DFT results

| formula | space group | functional | result |
|---|---|---|---|
| Sc<sub>4</sub>PdAgGa<sub>2</sub> | R-3m, rhombohedral | r2SCAN meta-GGA | avg. Bader charge (Sc) 1.52 e; avg. Bader charge (Pd) -1.77 e; avg. Bader charge (Ag) -1.32 e; avg. Bader charge (Ga) -1.49 e |
| Tl<sub>2</sub>RaS<sub>2</sub> | R-3m, rhombohedral | r²SCAN+rVV10 | avg. Bader charge (Tl) 0.48 e; avg. Bader charge (Ra) 1.47 e; avg. Bader charge (S) -1.21 e |
| ScFe2Ge2 | I4/mmm | r2SCAN meta-GGA | avg. Bader charge (Sc) 1.57 e; avg. Bader charge (Fe) 0.18 e; avg. Bader charge (Ge) -0.97 e |
| Lu<sub>3</sub>Ni<sub>2</sub>Ge<sub>3</sub> | Cmcm, orthorhombic | r2SCAN meta-GGA | avg. Bader charge (Lu) 1.59 e; avg. Bader charge (Ni) -0.75 e; avg. Bader charge (Ge) -1.09 e |
| MgPtZn<sub>2</sub> | I4/mmm, tetragonal | r2SCAN meta-GGA | avg. Bader charge (Mg) 1.61 e; avg. Bader charge (Pt) -1.67 e; avg. Bader charge (Zn) 0.03 e |
| Sr<sub>4</sub>LaCo<sub>5</sub>O<sub>15</sub> | C2, monoclinic | r²SCAN+U | avg. Bader charge (Sr) 1.64 e; avg. Bader charge (La) 2.19 e; avg. Bader charge (Co) 1.74 e; avg. Bader charge (O) -1.16 e |
| Ti<sub>2</sub>NbGa<sub>4</sub> | I4/mmm, tetragonal | r2SCAN meta-GGA | avg. Bader charge (Ti) 1.09 e; avg. Bader charge (Nb) 0.85 e; avg. Bader charge (Ga) -0.76 e |
| CaMnIrP<sub>2</sub> | I-4m2, tetragonal | r2SCAN meta-GGA | avg. Bader charge (Ca) 1.39 e; avg. Bader charge (Mn) 0.77 e; avg. Bader charge (Ir) -0.77 e; avg. Bader charge (P) -0.70 e |
| RuSe2Br6 | C2/m | r²SCAN+rVV10 | avg. Bader charge (Ru) 0.63 e; avg. Bader charge (Se) 0.39 e; avg. Bader charge (Br) -0.24 e |
| Sr<sub>3</sub>CeTh<sub>2</sub>P<sub>6</sub> | C2/m, monoclinic | r²SCAN+rVV10 | avg. Bader charge (Sr) 1.44 e; avg. Bader charge (Ce) 1.74 e; avg. Bader charge (Th) 2.09 e; avg. Bader charge (P) -1.71 e |
| Sc<sub>2</sub>Mg<sub>3</sub>Ag | Pmm2, orthorhombic | r2SCAN meta-GGA | avg. Bader charge (Sc) 1.01 e; avg. Bader charge (Ag) -2.41 e |
| KPdF<sub>6</sub> | R-3m, rhombohedral | r2SCAN meta-GGA | avg. Bader charge (K) 0.93 e; avg. Bader charge (Pd) 2.07 e; avg. Bader charge (F) -0.50 e |
| Ca<sub>3</sub>PbBr<sub>8</sub> | P6<sub>3</sub>mc, hexagonal | r²SCAN+rVV10 | avg. Bader charge (Ca) 1.56 e; avg. Bader charge (Pb) 1.22 e; avg. Bader charge (Br) -0.74 e |
| Cs<sub>2</sub>PbMgI<sub>6</sub> | Fm-3m, cubic | r²SCAN+rVV10 | avg. Bader charge (Cs) 0.86 e; avg. Bader charge (Pb) 1.04 e; avg. Bader charge (Mg) 1.68 e; avg. Bader charge (I) -0.74 e |
| Ir<sub>3</sub>Sn<sub>2</sub>Ge<sub>2</sub> | C2/m, monoclinic | r2SCAN meta-GGA | avg. Bader charge (Ir) -0.87 e; avg. Bader charge (Sn) 0.87 e; avg. Bader charge (Ge) 0.44 e |
| NaMg4(AsO4)3 | I-42d | r2SCAN meta-GGA | avg. Bader charge (Na) 0.88 e; avg. Bader charge (Mg) 1.78 e; avg. Bader charge (As) 2.84 e; avg. Bader charge (O) -1.37 e |
| LiPr4Ge4 | Pnma | r2SCAN meta-GGA | avg. Bader charge (Li) 0.86 e; avg. Bader charge (Pr) 1.39 e; avg. Bader charge (Ge) -1.61 e |
| PtCuGa2 | P-1 | r2SCAN meta-GGA | avg. Bader charge (Pt) -1.07 e; avg. Bader charge (Cu) -0.02 e; avg. Bader charge (Ga) 0.55 e |
| Zr<sub>6</sub>ZnGa | P4/mmm, tetragonal | r2SCAN meta-GGA | avg. Bader charge (Zr) 0.49 e; avg. Bader charge (Zn) -1.38 e; avg. Bader charge (Ga) -1.57 e |
| Y<sub>3</sub>MnGa<sub>3</sub> | C2/m, monoclinic | r2SCAN meta-GGA | avg. Bader charge (Y) 1.56 e; avg. Bader charge (Mn) -0.15 e; avg. Bader charge (Ga) -1.51 e |
| Mn<sub>3</sub>Zn<sub>2</sub>N | P4<sub>1</sub>32, cubic | r2SCAN meta-GGA | avg. Bader charge (Mn) 0.72 e; avg. Bader charge (Zn) -0.30 e; avg. Bader charge (N) -1.55 e |
| La<sub>2</sub>Zn<sub>3</sub>Al<sub>6</sub> | P-62m, hexagonal | r2SCAN meta-GGA | avg. Bader charge (La) 1.38 e; avg. Bader charge (Zn) -1.74 e |
| BaRhInSn | R3m | r2SCAN meta-GGA | avg. Bader charge (Ba) 1.22 e; avg. Bader charge (Rh) -1.01 e; avg. Bader charge (In) -0.05 e; avg. Bader charge (Sn) -0.16 e |
| Cs<sub>3</sub>Sn<sub>2</sub>Br<sub>5</sub>Cl<sub>2</sub> | I4/mmm, tetragonal | r²SCAN+rVV10 | avg. Bader charge (Cs) 0.88 e; avg. Bader charge (Sn) 1.20 e; avg. Bader charge (Br) -0.70 e; avg. Bader charge (Cl) -0.78 e |
| Mg<sub>2</sub>Rh<sub>3</sub>Al<sub>5</sub> | C2/c, monoclinic | r2SCAN meta-GGA | avg. Bader charge (Mg) 1.57 e; avg. Bader charge (Rh) -3.30 e; avg. Bader charge (Al) 1.35 e |
| Zr2OS3 | C2/m | r2SCAN meta-GGA | avg. Bader charge (Zr) 2.29 e; avg. Bader charge (O) -1.36 e; avg. Bader charge (S) -1.08 e |
| Sr<sub>2</sub>Ir<sub>4</sub>InSn<sub>3</sub> | P-4m2, tetragonal | r2SCAN meta-GGA | avg. Bader charge (Sr) 1.44 e; avg. Bader charge (Ir) -1.23 e; avg. Bader charge (In) 0.56 e; avg. Bader charge (Sn) 0.50 e |
| K3LiNp2S6 | C2/m | r²SCAN+rVV10 | avg. Bader charge (K) 0.80 e; avg. Bader charge (Li) 0.92 e; avg. Bader charge (Np) 2.06 e; avg. Bader charge (S) -1.24 e |
| C<sub>13</sub>H<sub>17</sub>NO<sub>4</sub>S | P2<sub>1</sub>, monoclinic | r²SCAN+rVV10 | avg. Bader charge (C) 0.12 e; avg. Bader charge (H) 0.08 e; avg. Bader charge (O) -1.30 e; avg. Bader charge (N) -1.44 e; avg. Bader charge (S) 3.84 e |
| ErMgSn | I4/mmm, tetragonal | r2SCAN meta-GGA | avg. Bader charge (Er) 1.44 e; avg. Bader charge (Mg) 1.19 e; avg. Bader charge (Sn) -2.57 e |
| La4As2O4S5 | P1 | r2SCAN meta-GGA | avg. Bader charge (La) 2.09 e; avg. Bader charge (As) 0.85 e; avg. Bader charge (O) -1.34 e; avg. Bader charge (S) -0.93 e |
| Ba4OBr6 | P63mc | r²SCAN+rVV10 | avg. Bader charge (Ba) 1.55 e; avg. Bader charge (O) -1.44 e; avg. Bader charge (Br) -0.79 e |